Q: What does r2SCAN meta-GGA give for CaCuSn (Pnma, no. 62)?
A: The energy above the convex hull is 7 meV per atom, the E_coh is 3.57 eV per atom, the density of states at the Fermi level is 0.44 per eV per atom, the band-structure Sommerfeld coefficient γ_band is 3.15 mJ/(mol K²), the density ρ is 5.59 g/cm3 and the heat of formation with spin-orbit effects included is -0.495 eV per atom.

Q: What does r2SCAN meta-GGA give for ErMnSn₂ (Pbam, no. 55)?
A: The energy above the convex hull is 0.0 meV per atom, the density of states at the Fermi level is 0.56 per eV per atom, the band-structure Sommerfeld coefficient γ_band is 5.28 mJ/(mol K²), the density ρ is 8.45 g/cm3, the μ_net without 4f moments is 3.66 μB per formula unit and the heat of formation with spin-orbit effects included is -0.471 eV per atom.

Q: What does r2SCAN meta-GGA give for Cs₃Ag₂AcF₉ (P-3m1, no. 164)?
A: The energy above the convex hull is 72 meV per atom, the E_coh is 4.06 eV per atom, the density of states at the Fermi level is 0.22 per eV per atom, the band-structure Sommerfeld coefficient γ_band is 7.8 mJ/(mol K²), the density ρ is 5.49 g/cm3 and the heat of formation with spin-orbit effects included is -2.781 eV per atom.

Task: estimate the r²SCAN+rVV10 result for La₇As₅P (Cmcm, no. 63).
Answer: energy above the convex hull 35 meV per atom, E_coh 5.39 eV per atom, density of states at the Fermi level 0.39 per eV per atom, band-structure Sommerfeld coefficient γ_band 12.1 mJ/(mol K²) and density ρ 5.88 g/cm3

Task: estimate the r2SCAN meta-GGA result for CaIrP (P2₁3, no. 198).
Answer: energy above the convex hull 0.0 meV per atom, E_coh 5.33 eV per atom, density of states at the Fermi level 0.19 per eV per atom, band-structure Sommerfeld coefficient γ_band 1.35 mJ/(mol K²), density ρ 7.40 g/cm3 and heat of formation with spin-orbit effects included -1.114 eV per atom

Q: What does r2SCAN meta-GGA give for Mg₂Pt₉Bi (P4/mmm, no. 123)?
A: The energy above the convex hull is 28 meV per atom, the E_coh is 5.18 eV per atom, the density of states at the Fermi level is 0.62 per eV per atom, the band-structure Sommerfeld coefficient γ_band is 17.6 mJ/(mol K²), the density ρ is 17.47 g/cm3 and the heat of formation with spin-orbit effects included is -0.389 eV per atom.

Q: What does r²SCAN+rVV10 give for Pb₄HgSe₅ (I4/mmm, no. 139)?
A: The energy above the convex hull is 44 meV per atom, the E_coh is 3.21 eV per atom, the density of states at the Fermi level is 0.03 per eV per atom, the band-structure Sommerfeld coefficient γ_band is 0.8 mJ/(mol K²), the density ρ is 8.46 g/cm3 and the heat of formation with spin-orbit effects included is -0.459 eV per atom.

Task: estimate the r2SCAN meta-GGA result for CePdSi (P6₃/mmc, no. 194).
Answer: energy above the convex hull 17 meV per atom, E_coh 5.18 eV per atom, density of states at the Fermi level 1.04 per eV per atom, band-structure Sommerfeld coefficient γ_band 7.35 mJ/(mol K²) and density ρ 7.14 g/cm3

Task: estimate the r²SCAN+rVV10 result for La2RuSe (P4mm).
Answer: energy above the convex hull 76 meV per atom, E_coh 5.64 eV per atom, density of states at the Fermi level 0.22 per eV per atom, band-structure Sommerfeld coefficient γ_band 2.08 mJ/(mol K²) and density ρ 6.89 g/cm3

Q: What does r2SCAN meta-GGA give for CaCuAu₄Al₂ (R-3m, no. 166)?
A: The energy above the convex hull is 99 meV per atom, the E_coh is 3.81 eV per atom, the density of states at the Fermi level is 0.35 per eV per atom, the band-structure Sommerfeld coefficient γ_band is 6.56 mJ/(mol K²), the density ρ is 10.69 g/cm3 and the heat of formation with spin-orbit effects included is -0.467 eV per atom.

Q: What does r2SCAN meta-GGA give for Dy5Au2Sb (I4/mcm) (remark: 4f levels left out)?
A: The energy above the convex hull is 10 meV per atom, the density of states at the Fermi level is 0.76 per eV per atom, the band-structure Sommerfeld coefficient γ_band is 14.32 mJ/(mol K²), the density ρ is 10.54 g/cm3 and the heat of formation with spin-orbit effects included is -0.894 eV per atom.

Q: What does r2SCAN meta-GGA give for Ni5Pt (P-62m)?
A: The energy above the convex hull is 57 meV per atom, the E_coh is 4.83 eV per atom, the density of states at the Fermi level is 1.38 per eV per atom, the band-structure Sommerfeld coefficient γ_band is 19.44 mJ/(mol K²), the density ρ is 11.79 g/cm3 and the heat of formation with spin-orbit effects included is -0.004 eV per atom.